First-principles data

Compound; Space group; Functional; Electron effective mass [m_0]
tetragonal ordered Hg0.5Zn0.5S; I-42d; r²SCAN; 0.13